## elpasolite Cs2NaLaCl6 [Fm-3m]
WC results
unit cell volume: 1311 Å³
number of formula units Z: 4

## AsO4Yb [I41/amd]
GGA-PBEsol results
unit cell volume: 300.7 Å³
number of formula units Z: 4

## NiPdSiSr [P-6m2]
GGA-PBEsol results
unit cell volume: 155.4 Å³
number of atoms in the cell: 8

## In2S3 [R-3c]
GGA-PBE results
unit cell volume (hexagonal axes): 688.5 Å³
number of atoms in the cell: 30
volume per atom: 22.95 Å³

## Ta3Ru4Rh2B6 [P1]
r²SCAN results
unit cell volume (15 atoms): 168.6 Å³

## InIr2Sc [Fm-3m]
SCAN results
unit cell volume (16 atoms): 258.4 Å³

## Cd2HgTe3 [P-4m2]
PET-OMat-S (machine-learned potential) results
unit cell volume: 439.0 Å³
number of formula units Z: 2
volume per atom: 36.59 Å³

## Rb2Sc2Bi2Se [I4/mmm]
PET-OMat-S (machine-learned potential) results
unit cell volume: 501.4 Å³
number of formula units Z: 2

## CuLaO2 [C2/m]
MACE-MPA-0+D3(BJ) (machine-learned potential) results
unit cell volume (8 atoms): 144.4 Å³
volume per atom: 18.04 Å³

## AgPt2Sm2 [P4/mbm]
r²SCAN results
unit cell volume (10 atoms): 224.6 Å³
volume per atom: 22.46 Å³

## MgP2Pt7Sn2 [I4/mmm]
r²SCAN results
unit cell volume (24 atoms): 439.2 Å³

## Ce2Cs3DyS6 [C2/m]
r2SCAN+rVV10 results
unit cell volume (Z = 2): 731.5 Å³